DFT results

Calculations on monoclinic Co₁₆B₁₅ (No. 8) with r²SCAN yield a formation energy of -0.24 eV per atom.
Calculations on monoclinic C₈H₁₈Si₂ (No. 14) with r2SCAN+rVV10 yield a formation energy of -0.15 eV per atom.
Calculations on monoclinic Au₂TcBr₆ (No. 15) with r2SCAN+rVV10 yield a formation energy of -0.32 eV per atom.
Calculations on rhombohedral NaIn(CO₃)₂ (No. 148) with r²SCAN yield a formation energy of -1.74 eV per atom.
Calculations on Ga2Al3P5 (R3m) with r²SCAN yield a formation energy of -0.66 eV per atom.
With GGA-PBEsol, we obtain for rhombohedral ordered In₀.₈Al₀.₂As (No. 160) a formation energy of -0.23 eV per atom.
With r²SCAN, we obtain for monoclinic ordered Ag₄Al₁.₅Ga₁.₅ (No. 6) (Pm chemical order, 42% hetero-pairs) a formation energy of 0.01 eV per atom.
With r²SCAN, we obtain for orthorhombic Sc₄PtZn₃ (No. 47) a formation energy of -0.66 eV per atom.